{"formula": "α-ZrSi", "sg": "Pnma", "xc": "DFT (r2SCAN)", "vibrational free energy (50 K) [meV/atom]": 47, "vibrational free energy (100 K) [meV/atom]": 45, "vibrational free energy (200 K) [meV/atom]": 35, "vibrational free energy (298 K) [meV/atom]": 15, "vibrational free energy (600 K) [meV/atom]": -87, "vibrational free energy (1000 K) [meV/atom]": -280}
{"formula": "LiLa₄NiO₈", "sg": "Cmmm", "xc": "r2SCAN+U", "vibrational free energy (50 K) [meV/atom]": 55, "vibrational free energy (100 K) [meV/atom]": 53, "vibrational free energy (200 K) [meV/atom]": 41, "vibrational free energy (298 K) [meV/atom]": 21, "vibrational free energy (600 K) [meV/atom]": -80, "vibrational free energy (1000 K) [meV/atom]": -270}
{"formula": "Li₂HfF₆", "sg": "P-31m", "xc": "DFT (r2SCAN)", "vibrational free energy (50 K) [meV/atom]": 55, "vibrational free energy (100 K) [meV/atom]": 53, "vibrational free energy (200 K) [meV/atom]": 43, "vibrational free energy (298 K) [meV/atom]": 24, "vibrational free energy (600 K) [meV/atom]": -71, "vibrational free energy (1000 K) [meV/atom]": -255}
{"formula": "ordered Sc₀.₁₂₅Al₀.₈₇₅N", "sg": "Cm", "xc": "DFT (r2SCAN)", "vibrational free energy (50 K) [meV/atom]": 94, "vibrational free energy (100 K) [meV/atom]": 94, "vibrational free energy (200 K) [meV/atom]": 91, "vibrational free energy (298 K) [meV/atom]": 82, "vibrational free energy (600 K) [meV/atom]": 26, "vibrational free energy (1000 K) [meV/atom]": -100}
{"formula": "ZnMnAl₄Se₈", "sg": "C2", "xc": "DFT (r2SCAN)", "vibrational free energy (50 K) [meV/atom]": 36, "vibrational free energy (100 K) [meV/atom]": 32, "vibrational free energy (200 K) [meV/atom]": 13, "vibrational free energy (298 K) [meV/atom]": -16, "vibrational free energy (600 K) [meV/atom]": -146, "vibrational free energy (1000 K) [meV/atom]": -378}
{"formula": "Rb2PbCl6", "sg": "Fm-3m", "xc": "r2SCAN+rVV10", "vibrational free energy (50 K) [meV/atom]": 21, "vibrational free energy (100 K) [meV/atom]": 13, "vibrational free energy (200 K) [meV/atom]": -16, "vibrational free energy (298 K) [meV/atom]": -56, "vibrational free energy (600 K) [meV/atom]": -224, "vibrational free energy (1000 K) [meV/atom]": -506}
{"formula": "NaAg₃S₂", "sg": "Fd-3m", "xc": "DFT (r2SCAN)", "vibrational free energy (50 K) [meV/atom]": 21, "vibrational free energy (100 K) [meV/atom]": 12, "vibrational free energy (200 K) [meV/atom]": -19, "vibrational free energy (298 K) [meV/atom]": -61, "vibrational free energy (600 K) [meV/atom]": -234, "vibrational free energy (1000 K) [meV/atom]": -524}
{"formula": "InCrO₃", "sg": "Pnma", "xc": "r2SCAN+U", "vibrational free energy (50 K) [meV/atom]": 68, "vibrational free energy (100 K) [meV/atom]": 67, "vibrational free energy (200 K) [meV/atom]": 59, "vibrational free energy (298 K) [meV/atom]": 44, "vibrational free energy (600 K) [meV/atom]": -38, "vibrational free energy (1000 K) [meV/atom]": -202}
{"formula": "Zn2CoO4", "sg": "P4122", "xc": "r2SCAN+U", "vibrational free energy (50 K) [meV/atom]": 68, "vibrational free energy (100 K) [meV/atom]": 67, "vibrational free energy (200 K) [meV/atom]": 59, "vibrational free energy (298 K) [meV/atom]": 45, "vibrational free energy (600 K) [meV/atom]": -37, "vibrational free energy (1000 K) [meV/atom]": -200}
{"formula": "Sr3SiP4", "sg": "Pnma", "xc": "DFT (r2SCAN)", "vibrational free energy (50 K) [meV/atom]": 37, "vibrational free energy (100 K) [meV/atom]": 34, "vibrational free energy (200 K) [meV/atom]": 16, "vibrational free energy (298 K) [meV/atom]": -11, "vibrational free energy (600 K) [meV/atom]": -137, "vibrational free energy (1000 K) [meV/atom]": -362}
{"formula": "Na5PaS5", "sg": "C2/m", "xc": "DFT (r2SCAN)", "vibrational free energy (50 K) [meV/atom]": 32, "vibrational free energy (100 K) [meV/atom]": 29, "vibrational free energy (200 K) [meV/atom]": 11, "vibrational free energy (298 K) [meV/atom]": -18, "vibrational free energy (600 K) [meV/atom]": -148, "vibrational free energy (1000 K) [meV/atom]": -380}
{"formula": "Nb₃Te₂", "sg": "I4/mmm", "xc": "r2SCAN+rVV10", "vibrational free energy (50 K) [meV/atom]": 27, "vibrational free energy (100 K) [meV/atom]": 23, "vibrational free energy (200 K) [meV/atom]": 3, "vibrational free energy (298 K) [meV/atom]": -29, "vibrational free energy (600 K) [meV/atom]": -170, "vibrational free energy (1000 K) [meV/atom]": -416}
{"formula": "RbLi6(BO3)2F", "sg": "Pnma", "xc": "DFT (r2SCAN)", "vibrational free energy (50 K) [meV/atom]": 88, "vibrational free energy (100 K) [meV/atom]": 87, "vibrational free energy (200 K) [meV/atom]": 79, "vibrational free energy (298 K) [meV/atom]": 65, "vibrational free energy (600 K) [meV/atom]": -10, "vibrational free energy (1000 K) [meV/atom]": -161}
{"formula": "MgCdO2", "sg": "Cm", "xc": "DFT (r2SCAN)", "vibrational free energy (50 K) [meV/atom]": 61, "vibrational free energy (100 K) [meV/atom]": 59, "vibrational free energy (200 K) [meV/atom]": 47, "vibrational free energy (298 K) [meV/atom]": 29, "vibrational free energy (600 K) [meV/atom]": -65, "vibrational free energy (1000 K) [meV/atom]": -246}
{"formula": "Sr6YFe(BO3)6", "sg": "R-3", "xc": "r2SCAN+U", "vibrational free energy (50 K) [meV/atom]": 87, "vibrational free energy (100 K) [meV/atom]": 86, "vibrational free energy (200 K) [meV/atom]": 76, "vibrational free energy (298 K) [meV/atom]": 60, "vibrational free energy (600 K) [meV/atom]": -21, "vibrational free energy (1000 K) [meV/atom]": -181}
{"formula": "CrVMoO₇", "sg": "P-1", "xc": "r2SCAN+U", "vibrational free energy (50 K) [meV/atom]": 77, "vibrational free energy (100 K) [meV/atom]": 75, "vibrational free energy (200 K) [meV/atom]": 66, "vibrational free energy (298 K) [meV/atom]": 50, "vibrational free energy (600 K) [meV/atom]": -33, "vibrational free energy (1000 K) [meV/atom]": -197}